Crystal; Space group; Case; Functional; Result
MgAgNiAl; #216; -; PET-OMat-S (machine-learned potential); lowest Γ-point phonon frequency excluding acoustic modes (imaginary reported as negative) 110.9 1/cm
ZrTl3Cd3; #166; 1 + 1 superlattice; PET-MAD-S 1.6 (machine-learned potential); formation enthalpy 0.00 eV/atom